Calculated properties

With r2SCAN with HSE06 band edges, we obtain for Cl on S's site in SnS2 in Fd-3m (in the growth that favours it most) a ΔE$_f$(q = +1) with the Fermi energy at the VBM of -1.27 eV and a ΔE$_f$(q = 0) with the Fermi energy at the VBM of 0.77 eV.
With r2SCAN with HSE06 band edges, we obtain for a Bi$_{\mathrm{i}}$ center in monoclinic Mo$_3$Bi$_{10}$O$_{24}$ in C2 (growth conditions giving the lowest defect formation energy) (remark: further charges may be stable) a ΔE$_f$(q = +5) with the Fermi energy at the VBM of -4.98 eV, a ΔE$_f$(q = +4) with the Fermi energy at the VBM of -4.40 eV, a ΔE$_f$(q = +3) with the Fermi energy at the VBM of -3.94 eV, a ΔE$_f$(q = +2) with the Fermi energy at the VBM of -1.38 eV, a ΔE$_f$(q = +1) with the Fermi energy at the VBM of 0.77 eV and a ΔE$_f$(q = 0) with the Fermi energy at the VBM of 3.76 eV.
Calculations on substitutional Sm on the Mg site in monoclinic MgSO4·H2O in No. 15 (in the growth that favours it most) with r2SCAN with HSE06 band edges yield a ΔE$_f$(q = +1) with the Fermi energy at the VBM of -1.47 eV and a ΔE$_f$(q = -1) with the Fermi energy at the VBM of 7.95 eV.
With r2SCAN with HSE06 band edges, we obtain for Mo on V's site in brannerite-type MgV2O6 in C2/m (in the growth that favours it most) a ΔE$_f$(q = -1) with the Fermi energy at the VBM of 5.49 eV.
With r2SCAN with HSE06 band edges, we obtain for a Eu$_{\mathrm{La}}$ center in monoclinic Ag$_5$LaBa$_2$S$_6$ in C2/m (growth conditions giving the lowest defect formation energy) a ΔE$_f$(q = 0) with the Fermi energy at the VBM of 0.43 eV and a ΔE$_f$(q = -1) with the Fermi energy at the VBM of 0.98 eV.
Calculations on an Y$_{\mathrm{Sr}}$ center in monoclinic Sr$_2$P$_6$O$_{17}$ in P2$_1$ (2a site (0.19, 0, 0.38), most favorable growth conditions for the defect) with r2SCAN with HSE06 band edges yield a ΔE$_f$(q = +1) with the Fermi energy at the VBM of -2.62 eV, a ΔE$_f$(q = 0) with the Fermi energy at the VBM of 3.06 eV and a ΔE$_f$(q = -1) with the Fermi energy at the VBM of 7.21 eV.
With r2SCAN with HSE06 band edges, we obtain for a Mg$_{\mathrm{Al}}$ center in orthorhombic TaAlO$_4$ in Pbcn (growth conditions giving the lowest defect formation energy) a ΔE$_f$(q = +1) with the Fermi energy at the VBM of 1.91 eV and a ΔE$_f$(q = -1) with the Fermi energy at the VBM of 2.84 eV.
Calculations on N vacancy in Ca3B2N4 in Pnnm (site 8h at 0.23 0.41 0.16, in the growth that favours it most) with r2SCAN with HSE06 band edges (remark: further charges may be stable) yield a ΔE$_f$(q = +1) with the Fermi energy at the VBM of -1.67 eV.
With r2SCAN+rVV10 with HSE06 band edges, we obtain for O vacancy in tetragonal BiOCl in P4/nmm (in the growth that favours it most) (remark: further charges may be stable) a ΔE$_f$(q = +2) with the Fermi energy at the VBM of -3.43 eV, a ΔE$_f$(q = +1) with the Fermi energy at the VBM of -0.90 eV, a ΔE$_f$(q = 0) with the Fermi energy at the VBM of 1.44 eV, a ΔE$_f$(q = -1) with the Fermi energy at the VBM of 5.17 eV, a ΔE$_f$(q = -2) with the Fermi energy at the VBM of 8.93 eV and a ΔE$_f$(q = -3) with the Fermi energy at the VBM of 12.72 eV.
With r2SCAN with HSE06 band edges, we obtain for O on Se's site in RhPSe in P213 (in the growth that favours it most) a ΔE$_f$(q = 0) with the Fermi energy at the VBM of 1.61 eV.
Calculations on a Cl$_{\mathrm{O}}$ center in monoclinic Al$_2$CaO$_4$ in P2$_1$/m (Wyck. 2e, frac. coords 0.04 0.25 0.7, defect's lowest-energy growth limit) with r2SCAN with HSE06 band edges (remark: further charges may be stable) yield a ΔE$_f$(q = +1) with the Fermi energy at the VBM of -0.97 eV.
Calculations on a N$_{\mathrm{O}}$ center in triclinic C$_6$H$_5$K$_2$NaO$_7$ in P$\bar{1}$ (2i site at (0.41, 0.09, 0.2), in equilibrium with the host's decomposition products) with r2SCAN+rVV10 with HSE06 band edges yield a ΔE$_f$(q = +1) with the Fermi energy at the VBM of 0.05 eV, a ΔE$_f$(q = 0) with the Fermi energy at the VBM of 2.40 eV and a ΔE$_f$(q = -1) with the Fermi energy at the VBM of 6.03 eV.
With r2SCAN with HSE06 band edges, we obtain for a V$_{\mathrm{Co}}$ center in half-Heusler CoHfSb in F$\bar{4}$3m (growth conditions giving the lowest defect formation energy) a ΔE$_f$(q = +3) with the Fermi energy at the VBM of 0.48 eV, a ΔE$_f$(q = +2) with the Fermi energy at the VBM of 0.22 eV, a ΔE$_f$(q = +1) with the Fermi energy at the VBM of 0.03 eV and a ΔE$_f$(q = 0) with the Fermi energy at the VBM of 1.47 eV.
With r2SCAN+rVV10 with HSE06 band edges, we obtain for a Se$_{\mathrm{Cd}}$ center in rhombohedral Cd$_4$SeS$_3$ in R3m (3a site (0, 0, 0.5), most favorable growth conditions for the defect) (remark: further charges may be stable) a ΔE$_f$(q = +2) with the Fermi energy at the VBM of 1.46 eV, a ΔE$_f$(q = +1) with the Fermi energy at the VBM of 1.44 eV, a ΔE$_f$(q = 0) with the Fermi energy at the VBM of 1.81 eV, a ΔE$_f$(q = -1) with the Fermi energy at the VBM of 3.37 eV and a ΔE$_f$(q = -2) with the Fermi energy at the VBM of 5.15 eV.
Calculations on an Al$_{\mathrm{Mg}}$ center in orthorhombic MgLi$_2$Br$_4$ in Cmmm (growth conditions giving the lowest defect formation energy) with r2SCAN with HSE06 band edges (remark: further charges may be stable) yield a ΔE$_f$(q = +1) with the Fermi energy at the VBM of -2.63 eV, a ΔE$_f$(q = 0) with the Fermi energy at the VBM of 1.66 eV and a ΔE$_f$(q = -1) with the Fermi energy at the VBM of 5.91 eV.
With r2SCAN with HSE06 band edges, we obtain for F on O's site in Sr2YTaO6 in P21/c (site 4e at 0.18 0.02 0.27, in the growth that favours it most) (remark: further charges may be stable) a ΔE$_f$(q = +1) with the Fermi energy at the VBM of -3.50 eV and a ΔE$_f$(q = 0) with the Fermi energy at the VBM of 1.42 eV.
Calculations on an O$_{\mathrm{i}}$ center in rhombohedral Hf$_7$Ca$_2$O$_{16}$ in R$\bar{3}$ (growth conditions giving the lowest defect formation energy) with r2SCAN with HSE06 band edges yield a ΔE$_f$(q = +2) with the Fermi energy at the VBM of 1.19 eV, a ΔE$_f$(q = +1) with the Fermi energy at the VBM of 1.48 eV, a ΔE$_f$(q = 0) with the Fermi energy at the VBM of 2.30 eV, a ΔE$_f$(q = -1) with the Fermi energy at the VBM of 4.76 eV and a ΔE$_f$(q = -2) with the Fermi energy at the VBM of 5.66 eV.
With r2SCAN with HSE06 band edges, we obtain for an O$_{\mathrm{i}}$ center in monoclinic Bi$_6$MgO$_{16}$S$_2$ in C2 (growth conditions giving the lowest defect formation energy) (remark: further charges may be stable) a ΔE$_f$(q = +2) with the Fermi energy at the VBM of 1.47 eV, a ΔE$_f$(q = +1) with the Fermi energy at the VBM of 2.03 eV, a ΔE$_f$(q = 0) with the Fermi energy at the VBM of 2.93 eV, a ΔE$_f$(q = -1) with the Fermi energy at the VBM of 4.90 eV and a ΔE$_f$(q = -2) with the Fermi energy at the VBM of 6.76 eV.
Calculations on a Hg$_{\mathrm{Mg}}$ center in orthorhombic HgMg$_3$O$_4$ in Cmmm (4f position, fractional coordinates 0.25, 0.25, 0.5, host decomposition products as atomic reservoirs) with r2SCAN with HSE06 band edges yield a ΔE$_f$(q = -1) with the Fermi energy at the VBM of 2.73 eV and a ΔE$_f$(q = -2) with the Fermi energy at the VBM of 5.14 eV.
Calculations on a V$_{\mathrm{Cu}}$ center in chalcopyrite CuBS$_2$ (growth conditions giving the lowest defect formation energy) with r2SCAN with HSE06 band edges yield a ΔE$_f$(q = 0) with the Fermi energy at the VBM of 0.79 eV and a ΔE$_f$(q = -1) with the Fermi energy at the VBM of 0.92 eV.
Calculations on a Mg$_{\mathrm{Ga}}$ center in orthorhombic GaMg$_2$SbN$_4$ in Pmn2$_1$ (equilibrated with the crystal's decomposition phases) with r2SCAN with HSE06 band edges (remark: further charges may be stable) yield a ΔE$_f$(q = 0) with the Fermi energy at the VBM of 1.43 eV and a ΔE$_f$(q = -1) with the Fermi energy at the VBM of 2.15 eV.
Calculations on Cl on O's site in Bi4Ta2O11 in P-1 (site 2i at 0.09 0.61 0.12, in the growth that favours it most) with r2SCAN with HSE06 band edges yield a ΔE$_f$(q = +1) with the Fermi energy at the VBM of -0.10 eV, a ΔE$_f$(q = 0) with the Fermi energy at the VBM of 3.19 eV and a ΔE$_f$(q = -1) with the Fermi energy at the VBM of 6.01 eV.
With r2SCAN+rVV10 with HSE06 band edges, we obtain for a Li$_{\mathrm{Hg}}$ center in orthorhombic HgLiCsS$_2$ in Cmme (growth conditions giving the lowest defect formation energy) a ΔE$_f$(q = +1) with the Fermi energy at the VBM of 0.39 eV, a ΔE$_f$(q = 0) with the Fermi energy at the VBM of 1.36 eV and a ΔE$_f$(q = -1) with the Fermi energy at the VBM of 2.48 eV.
With r2SCAN with HSE06 band edges, we obtain for O vacancy in SnGeO4 in Cmmm (site 4i at 0 0.32 0, in the growth that favours it most) a ΔE$_f$(q = +2) with the Fermi energy at the VBM of -3.50 eV and a ΔE$_f$(q = 0) with the Fermi energy at the VBM of 1.81 eV.
With r2SCAN with HSE06 band edges, we obtain for a V$_{\mathrm{Sn}}$ center in ilmenite SnMgO$_3$ (growth conditions giving the lowest defect formation energy) a ΔE$_f$(q = +4) with the Fermi energy at the VBM of 3.76 eV, a ΔE$_f$(q = +2) with the Fermi energy at the VBM of 4.20 eV, a ΔE$_f$(q = +1) with the Fermi energy at the VBM of 5.06 eV, a ΔE$_f$(q = 0) with the Fermi energy at the VBM of 6.95 eV, a ΔE$_f$(q = -3) with the Fermi energy at the VBM of 14.44 eV and a ΔE$_f$(q = -4) with the Fermi energy at the VBM of 18.52 eV.
Calculations on P vacancy in RuPS in P21/c (in the growth that favours it most) with r2SCAN with HSE06 band edges (remark: further charges may be stable) yield a ΔE$_f$(q = -1) with the Fermi energy at the VBM of 3.18 eV, a ΔE$_f$(q = -2) with the Fermi energy at the VBM of 4.57 eV and a ΔE$_f$(q = -3) with the Fermi energy at the VBM of 6.26 eV.
Calculations on a Co$_{\mathrm{Ta}}$ center in monoclinic VTaO$_5$ in P2$_1$/c (Wyck. 4e, frac. coords 0.06 0.25 0.36, defect's lowest-energy growth limit) with r2SCAN with HSE06 band edges yield a ΔE$_f$(q = +3) with the Fermi energy at the VBM of 0.14 eV, a ΔE$_f$(q = +2) with the Fermi energy at the VBM of 2.08 eV, a ΔE$_f$(q = +1) with the Fermi energy at the VBM of 2.99 eV, a ΔE$_f$(q = 0) with the Fermi energy at the VBM of 3.95 eV, a ΔE$_f$(q = -1) with the Fermi energy at the VBM of 4.89 eV and a ΔE$_f$(q = -2) with the Fermi energy at the VBM of 6.32 eV.
Calculations on a Mg$_{\mathrm{Al}}$ center in orthorhombic Al$_2$SrS$_4$ in Fddd (32h site at (0.08, 0.3, 0.25), under the most favorable growth conditions for the defect) with r2SCAN with HSE06 band edges (remark: further charges may be stable) yield a ΔE$_f$(q = +3) with the Fermi energy at the VBM of 0.30 eV, a ΔE$_f$(q = +1) with the Fermi energy at the VBM of 0.51 eV, a ΔE$_f$(q = 0) with the Fermi energy at the VBM of 1.37 eV and a ΔE$_f$(q = -1) with the Fermi energy at the VBM of 2.45 eV.
Calculations on a H$_{\mathrm{i}}$ center in monoclinic PdGeS$_3$ in C2/m (growth conditions giving the lowest defect formation energy) with r2SCAN+rVV10 with HSE06 band edges yield a ΔE$_f$(q = +1) with the Fermi energy at the VBM of -0.03 eV and a ΔE$_f$(q = -1) with the Fermi energy at the VBM of 3.75 eV.
With r2SCAN with HSE06 band edges, we obtain for Si on Al's site in CaAlO(BO3) in Ccc2 (in the growth that favours it most) a ΔE$_f$(q = +1) with the Fermi energy at the VBM of -3.79 eV and a ΔE$_f$(q = -1) with the Fermi energy at the VBM of 8.07 eV.
With r2SCAN with HSE06 band edges, we obtain for interstitial Cu in hexagonal Li3P in P63/mmc (in the growth that favours it most) a ΔE$_f$(q = +2) with the Fermi energy at the VBM of 0.72 eV.
With r2SCAN with HSE06 band edges, we obtain for interstitial Ta in alpha-Si3N4 in P31c (in the growth that favours it most) (remark: further charges may be stable) a ΔE$_f$(q = +5) with the Fermi energy at the VBM of -0.98 eV, a ΔE$_f$(q = +4) with the Fermi energy at the VBM of -1.54 eV, a ΔE$_f$(q = +3) with the Fermi energy at the VBM of -1.53 eV, a ΔE$_f$(q = +2) with the Fermi energy at the VBM of 0.63 eV, a ΔE$_f$(q = +1) with the Fermi energy at the VBM of 3.40 eV and a ΔE$_f$(q = 0) with the Fermi energy at the VBM of 8.28 eV.